{"formula": "CsTlB2Cl8", "sg": "R-3, rhombohedral", "xc": "r2SCAN shifted to the HSE06 gap with spin–orbit coupling", "no(589 nm)": 1.77, "nc(589 nm)": 1.76}
{"formula": "In2NpBr6", "sg": "P21/c", "xc": "r2SCAN+rVV10 shifted to the HSE06 gap", "refractive index at 589 nm normal to the bc plane": 2.35, "refractive index for 589 nm light polarised parallel to the b-axis": 2.40, "nc(589 nm)": 2.41}